formula  symmetry  case  observed  theory  remark  result
CuBeGaSe₃  Cm  at 300 K  -  r2SCAN meta-GGA  -  lattice thermal conductivity κL of an individual 100 nm crystallite along the a axis 3.8 W m⁻¹ K⁻¹; κL ∥ b (within one 100 nm grain) 6.0 W m⁻¹ K⁻¹; lattice thermal conductivity along the c axis within a single 100 nm grain 3.5 W m⁻¹ K⁻¹
Cs3CaH5  Immm  (110) surface  -  r2SCAN+rVV10  -  surface energy per unit area 0.26 J m⁻²
CaIn₂F₈  C2/m  Zr_In center, in the growth that favours it most  -  r2SCAN with HSE06 band edges  further charges may be stable  formation energy at the VBM for charge state +1 -5.03 eV; formation energy at the VBM for charge state 0 0.47 eV; formation energy at the VBM for charge state -1 7.78 eV
In₂SnC  P6₃/mmc  -  -  r2SCAN meta-GGA  -  average DOS within approximately ±0.2 eV of the Fermi level 0.223 states/eV per atom
Ta₂B(101)/Ru(0001)  -  -  -  r2SCAN+rVV10  -  W_sep 5.31 J m⁻²; d_min (film–substrate) 2.23 Å; work function of the film minus that of the substrate -1.26 eV
C₄H₁₀N₁₄O₃  P1̄  -  -  r2SCAN+rVV10  -  electron effective mass at 2° from the a axis 4.0 m₀; effective mass mn* for electrons 6° away from the c axis 18 m₀
minyulite (KAl₂(PO₄)₂F·4H₂O)  -  -  -  r2SCAN+rVV10 and r2SCAN  -  main Raman peak position 3399 cm^-1; % of total integrated Raman intensity in the dominant peak 11; differential Raman cross section per unit volume of the strongest line 19 ×10⁻⁹ per cm per sr; Raman efficiency (total) 170 ×10⁻⁹ per cm per sr; orientationally averaged clamped-ion permittivity 2.37
Zn₂AuScO₄  P3̄m1  -  -  the study of doping limits (r2SCAN, against HSE06's band edges)  -  p-type dopability limit above the valence band edge -0.56 eV; depth of the n-type pinning level below the bottom of the conduction band 1.62 eV
CuAu₈Zn₂  C2/m  -  -  r2SCAN meta-GGA  -  magnitude of the Zn quadrupole coupling constant 5.61 MHz; highest pure quadrupole resonance frequency of zinc 1.60 MHz
SrRhPtAl₅  Imm2  -  -  r2SCAN meta-GGA  -  σ_abs/V for a small spherical nanoparticle in water at λ = 400–700 nm 22 μm²/μm³; σ_abs/V for a small spherical nanoparticle in water at λ = 700–1350 nm 4.9 μm²/μm³
Na₂LaO₆I  R3̄  -2% biaxial strain in the (11-20) plane  -  DFT (PBEsol)  -  static dielectric constant κ 15.3
NdMo6O2S6  R-3  -  -  r2SCAN meta-GGA  -  shear modulus of elasticity 46 GPa; elastic modulus (E) 121 GPa
TiW₇  R3̄m  spin-orbit: if heavy  -  the Boltzmann equation for a metal (on r2SCAN's electron-phonon coupling, with PBEsol's spin-orbit correction)  -  r2SCAN electron-phonon resistivity at 300 K, SOC-corrected where applicable 6.59 μΩ·cm; minimum eigenvalue of the electron-phonon resistivity tensor ρe-ph at 300 K 6.37 μΩ·cm; ratio of the largest to the smallest principal resistivity 1.05; electron MFP at 300 K (r²SCAN, incl. SOC correction if any) 19.0 nm; Drude relaxation time at 300 K (r2SCAN, with any spin-orbit correction) 22.5 fs; r2SCAN square-wire resistivity ρ (w = 8 nm, T = 300 K, any SOC correction included) 16.9 μΩ·cm
Cs₂LiRuI₆  P3̄m1  -  -  r2SCAN+rVV10  -  in-plane (ab) hole effective mass 5.0 m₀; hole effective mass along the c axis 6.6 m₀
Mg₃BN₃  P6₃/m  -  -  r2SCAN meta-GGA  -  shortest B–N bond length 1.50 Å; shortest Mg–N bond length 2.05 Å
Ca₈Mg₂In  Imm2  -  -  r2SCAN meta-GGA  -  Drude plasma frequency 2.32 eV; √⟨v_F²⟩ 2.86 ×10⁵ m/s; ρλ 28.1 ×10⁻¹⁶ Ω m²; lowest free-carrier plasma energy 2.11 eV; maximum plasma frequency 2.61 eV; product of bulk resistivity and mean free path (ρ0λ) along the optimal axis 23.3 ×10⁻¹⁶ Ω m²
V₄AlC₃ MAX phase  -  -  -  r2SCAN meta-GGA  -  electric field gradient (EFG) Vzz at aluminum nuclei -3.52 ×10²¹ V/m²; η of the EFG at Al 0.00; magnitude of the Al quadrupole coupling constant 12.5 MHz; highest pure quadrupole resonance frequency of aluminum 3.74 MHz
Cs2Ce2VSe6  C2/m  -  -  r2SCAN+rVV10  -  energy above the hull (EAH) 89 meV per atom; atomisation energy per atom 4.49 eV per atom; ρ 4.90 g/cc
NaGeAs  R3m  -  -  DFT (PBEsol)  -  volume 23.4 Å³ per atom
VCoRuIr  Pmmm  -  -  r2SCAN + SOC  -  MAE per unit volume 0.58 MJ/m³; E_MCA 0.19 meV per magnetic atom
FeGa₂  Fddd  -  -  SevenNet-0 (machine-learned potential)  -  Debye temperature from elastic constants 276.1 K
InGa₂Al  Pmmm  -  -  r2SCAN meta-GGA  metallic, and in good metals electrons carry most of the heat  Pugh ratio (K/G) 4.22; speed of sound (longitudinal) 3.55 km/s; transverse sound velocity 1.51 km/s; Debye velocity 1.70 km/s; Debye temperature 188 K; lower limit of lattice thermal conductivity 0.50 W m⁻¹ K⁻¹
Cs₂NaAl₃F₁₂  R3̄m  -  -  r2SCAN meta-GGA  -  main Raman peak position 533 cm^-1; % of total integrated Raman intensity in the dominant peak 60; differential Raman cross section per unit volume of the strongest line 7.1 ×10⁻⁹ per cm per sr; Raman efficiency (total) 12 ×10⁻⁹ per cm per sr; orientationally averaged clamped-ion permittivity 2.02
WO₃  P4̄2₁m  -  WO3 (P21/c): smallest direct gap 3.5 eV (direct optical gap, photoelectrochemical), band gap 2.68 eV (bulk)  r2SCAN meta-GGA  -  calculated smallest direct gap 2.48 eV; calculated band gap with SOC 2.31 eV